According to r²SCAN+rVV10, tetragonal TlInSe₂ (space group I4/mcm, tetragonal) (at 300 kelvin) has a lattice thermal conductivity within one 100 nm grain (a) of 0.33 W/(m K), a lattice thermal conductivity within one 100 nm grain (b) of 0.33 W/(m K) and a lattice thermal conductivity within one 100 nm grain (c) of 1.4 W/(m K).
At the r²SCAN+rVV10 level, UP2S6 (space group P42/m) (at 300 K) shows a lattice thermal conductivity within one 100 nm grain (a) of 1.1 W/(m K), a lattice thermal conductivity within one 100 nm grain (b) of 1.1 W/(m K) and a lattice thermal conductivity within one 100 nm grain (c) of 1.7 W/(m K).
According to r2SCAN, monoclinic strontium lanthanum platinum oxide (Sr₂LaPtO₆) (space group P2₁/c, monoclinic) (at 300 kelvin) has a lattice thermal conductivity within one 100 nm grain (a) of 1.8 W/(m K), a lattice thermal conductivity within one 100 nm grain (b) of 1.7 W/(m K) and a lattice thermal conductivity within one 100 nm grain (c) of 1.9 W/(m K).
According to r2SCAN, ZnSiAsP (space group Cc) (at 600 K) has a lattice thermal conductivity within one 100 nm grain (a) of 4.5 W/(m K), a lattice thermal conductivity within one 100 nm grain (b) of 4.2 W/(m K) and a lattice thermal conductivity within one 100 nm grain (c) of 4.5 W/(m K).
According to r2SCAN, orthorhombic yttrium copper oxide (YCuO₃) (space group Pbcm, orthorhombic) (at 600 kelvin) has a lattice thermal conductivity within one 100 nm grain (a) of 2.7 W/(m K), a lattice thermal conductivity within one 100 nm grain (b) of 3.1 W/(m K) and a lattice thermal conductivity within one 100 nm grain (c) of 5.3 W/(m K).
At the r2SCAN level, monoclinic Cu₂CdSiSeS₃ (space group Cm, monoclinic) (at 300 kelvin) shows a lattice thermal conductivity within one 100 nm grain (a) of 1.9 W/(m K), a lattice thermal conductivity within one 100 nm grain (b) of 1.9 W/(m K) and a lattice thermal conductivity within one 100 nm grain (c) of 1.6 W/(m K).
According to r²SCAN+rVV10, monoclinic AsP₃ (space group Pm, monoclinic) (at 600 kelvin) has a lattice thermal conductivity within one 100 nm grain (a) of 3.1 W/(m K), a lattice thermal conductivity within one 100 nm grain (b) of 7.2 W/(m K) and a lattice thermal conductivity within one 100 nm grain (c) of 2.0 W/(m K).
According to r²SCAN+rVV10, orthorhombic rubidium praseodymium chloride (Rb₂PrCl₅) (space group Pnma, orthorhombic) (at 300 kelvin) has a lattice thermal conductivity within one 100 nm grain (a) of 0.48 W/(m K), a lattice thermal conductivity within one 100 nm grain (b) of 0.85 W/(m K) and a lattice thermal conductivity within one 100 nm grain (c) of 0.52 W/(m K).
According to r2SCAN, Ba2Zr3O8 (space group C2/m) (at 600 K) has a lattice thermal conductivity within one 100 nm grain (a) of 1.6 W/(m K), a lattice thermal conductivity within one 100 nm grain (b) of 2.1 W/(m K) and a lattice thermal conductivity within one 100 nm grain (c) of 2.4 W/(m K).
At the r²SCAN+rVV10 level, hexagonal Am₄OBr₆ (space group P6₃mc, hexagonal) (at 300 kelvin) shows a lattice thermal conductivity within one 100 nm grain (a) of 0.43 W/(m K), a lattice thermal conductivity within one 100 nm grain (b) of 0.43 W/(m K) and a lattice thermal conductivity within one 100 nm grain (c) of 0.37 W/(m K).
According to r²SCAN+U, rhombohedral nickel manganese chromium oxide (NiMnCr₂O₆) (space group R3, rhombohedral) (at 300 kelvin) has a lattice thermal conductivity within one 100 nm grain (a) of 13 W/(m K), a lattice thermal conductivity within one 100 nm grain (b) of 13 W/(m K) and a lattice thermal conductivity within one 100 nm grain (c) of 13 W/(m K).
At the r2SCAN level, orthorhombic MgSeO₄ (space group Cmce, orthorhombic) (at 300 kelvin) shows a lattice thermal conductivity within one 100 nm grain (a) of 2.0 W/(m K), a lattice thermal conductivity within one 100 nm grain (b) of 1.9 W/(m K) and a lattice thermal conductivity within one 100 nm grain (c) of 2.0 W/(m K).